Q: What does r2SCAN, from the elastic constants give for chalcopyrite copper gallium diselenide?
A: The longitudinal sound speed of a polycrystal is 4.51 km/s, the shear sound speed of a polycrystal is 2.41 km/s and the Debye temperature from the elastic constants is 284 K.
In experiments on CuGaSe2 (I-42d), the Debye temperature is 275 K (chalcopyrite).

Q: What does LDA give for W3Ge2Si4 (#12)?
A: The lattice constant a is 12.05 Å, the lattice constant b is 4.556 Å, the lattice constant c is 4.555 Å, the density is 10.94 g/cm³, the mean distance to the nearest neighbour is 2.594 Å and the β of the conventional cell is 100.9 °.